{"formula": "Mg3RhIn4", "sg": "I4/mmm", "xc": "DFT (r2SCAN)", "energy above the hull (EAH) [meV atom⁻¹]": 97, "E_coh [eV/atom]": 2.71, "density of states at the Fermi level [per eV per atom]": 0.37, "band-structure Sommerfeld coefficient γ_band [mJ/(mol K²)]": 6.96, "calculated density [g/cm3]": 6.48}
{"formula": "CaNiAs", "sg": "P-6m2", "xc": "DFT (r2SCAN)", "energy above the hull (EAH) [meV atom⁻¹]": 0.0, "E_coh [eV/atom]": 4.11, "density of states at the Fermi level [per eV per atom]": 0.56, "band-structure Sommerfeld coefficient γ_band [mJ/(mol K²)]": 3.93, "calculated density [g/cm3]": 4.98}
{"formula": "AgZn2Al", "sg": "Pmmm", "xc": "DFT (r2SCAN)", "energy above the hull (EAH) [meV atom⁻¹]": 38, "E_coh [eV/atom]": 2.35, "density of states at the Fermi level [per eV per atom]": 0.25, "band-structure Sommerfeld coefficient γ_band [mJ/(mol K²)]": 2.40, "calculated density [g/cm3]": 7.18}
{"formula": "Sc₂Cu₃Ga₄", "sg": "Cmce", "xc": "DFT (r2SCAN)", "energy above the hull (EAH) [meV atom⁻¹]": 41, "E_coh [eV/atom]": 3.88, "density of states at the Fermi level [per eV per atom]": 0.54, "band-structure Sommerfeld coefficient γ_band [mJ/(mol K²)]": 11.43, "calculated density [g/cm3]": 6.64}
{"formula": "Ag₂ZnSbS₄", "sg": "I-4", "xc": "DFT (r2SCAN)", "energy above the hull (EAH) [meV atom⁻¹]": 104, "E_coh [eV/atom]": 3.00, "density of states at the Fermi level [per eV per atom]": 0.30, "band-structure Sommerfeld coefficient γ_band [mJ/(mol K²)]": 5.68, "calculated density [g/cm3]": 4.66, "spin-orbit-corrected formation energy per atom [eV/atom]": -0.299}
{"formula": "Y₄Ru₂In₅", "sg": "P2/m", "xc": "DFT (r2SCAN)", "energy above the hull (EAH) [meV atom⁻¹]": 65, "E_coh [eV/atom]": 4.22, "density of states at the Fermi level [per eV per atom]": 0.66, "band-structure Sommerfeld coefficient γ_band [mJ/(mol K²)]": 17.1, "calculated density [g/cm3]": 7.08}
{"formula": "CaNi₂Al₃", "sg": "P6/mmm", "xc": "DFT (r2SCAN)", "energy above the hull (EAH) [meV atom⁻¹]": 23, "E_coh [eV/atom]": 4.23, "density of states at the Fermi level [per eV per atom]": 0.42, "band-structure Sommerfeld coefficient γ_band [mJ/(mol K²)]": 6.00, "calculated density [g/cm3]": 4.14}
{"formula": "CaAgGe₂", "sg": "Pnma", "xc": "DFT (r2SCAN)", "energy above the hull (EAH) [meV atom⁻¹]": 34, "E_coh [eV/atom]": 3.56, "density of states at the Fermi level [per eV per atom]": 0.25, "band-structure Sommerfeld coefficient γ_band [mJ/(mol K²)]": 2.36, "calculated density [g/cm3]": 5.70}
{"formula": "Y₆BiAs₃Se₂", "sg": "C2/m", "xc": "r2SCAN+rVV10", "energy above the hull (EAH) [meV atom⁻¹]": 27, "E_coh [eV/atom]": 5.42, "density of states at the Fermi level [per eV per atom]": 0.29, "band-structure Sommerfeld coefficient γ_band [mJ/(mol K²)]": 8.3, "calculated density [g/cm3]": 6.15, "spin-orbit-corrected formation energy per atom [eV/atom]": -1.816}
{"formula": "TiPd₃Sn", "sg": "Cmcm", "xc": "DFT (r2SCAN)", "energy above the hull (EAH) [meV atom⁻¹]": 0.0, "E_coh [eV/atom]": 4.68, "density of states at the Fermi level [per eV per atom]": 0.40, "band-structure Sommerfeld coefficient γ_band [mJ/(mol K²)]": 4.65, "calculated density [g/cm3]": 10.04, "spin-orbit-corrected formation energy per atom [eV/atom]": -0.626}
{"formula": "Hf2Rh5AlB2", "sg": "P4/mbm", "xc": "DFT (r2SCAN)", "energy above the hull (EAH) [meV atom⁻¹]": 51, "E_coh [eV/atom]": 6.53, "density of states at the Fermi level [per eV per atom]": 0.40, "band-structure Sommerfeld coefficient γ_band [mJ/(mol K²)]": 9.3, "calculated density [g/cm3]": 11.5, "spin-orbit-corrected formation energy per atom [eV/atom]": -0.944}
{"formula": "Y₈SnSb₃Te₄", "sg": "R-3m", "xc": "r2SCAN+rVV10", "energy above the hull (EAH) [meV atom⁻¹]": 2, "E_coh [eV/atom]": 5.02, "density of states at the Fermi level [per eV per atom]": 0.35, "band-structure Sommerfeld coefficient γ_band [mJ/(mol K²)]": 13.1, "calculated density [g/cm3]": 6.02, "spin-orbit-corrected formation energy per atom [eV/atom]": -1.476}
{"formula": "GeVO2", "sg": "C2/m", "xc": "r2SCAN+U", "energy above the hull (EAH) [meV atom⁻¹]": 180, "density of states at the Fermi level [per eV per atom]": 0.13, "band-structure Sommerfeld coefficient γ_band [mJ/(mol K²)]": 1.24, "calculated density [g/cm3]": 5.33}
{"formula": "KCuAm2Se4", "sg": "Cmcm", "xc": "r2SCAN+rVV10", "energy above the hull (EAH) [meV atom⁻¹]": 0.0, "E_coh [eV/atom]": 4.17, "density of states at the Fermi level [per eV per atom]": 0.64, "band-structure Sommerfeld coefficient γ_band [mJ/(mol K²)]": 12.00, "calculated density [g/cm3]": 7.12, "spin-orbit-corrected formation energy per atom [eV/atom]": -1.548}
{"formula": "Sr₁₂Au₆In", "sg": "Im-3", "xc": "DFT (r2SCAN)", "energy above the hull (EAH) [meV atom⁻¹]": 58, "E_coh [eV/atom]": 2.91, "density of states at the Fermi level [per eV per atom]": 0.81, "band-structure Sommerfeld coefficient γ_band [mJ/(mol K²)]": 36.3, "calculated density [g/cm3]": 5.65, "spin-orbit-corrected formation energy per atom [eV/atom]": -0.569}
{"formula": "Hf2Au6Ga", "sg": "C2/m", "xc": "DFT (r2SCAN)", "energy above the hull (EAH) [meV atom⁻¹]": 46, "E_coh [eV/atom]": 4.44, "density of states at the Fermi level [per eV per atom]": 0.26, "band-structure Sommerfeld coefficient γ_band [mJ/(mol K²)]": 5.58, "calculated density [g/cm3]": 16.47, "spin-orbit-corrected formation energy per atom [eV/atom]": -0.452}